VASP (HSE06, coarse mesh) gives GaInAs2 at +2% strain a log10 of the direct electron-electron-hole Auger recombination coefficient of -28.02 cm⁶/s, a log10 of the direct Auger recombination coefficient for holes of -27.69 cm⁶/s and a valley offset ΔE from Γ to the lower of X and L of 0.652 eV.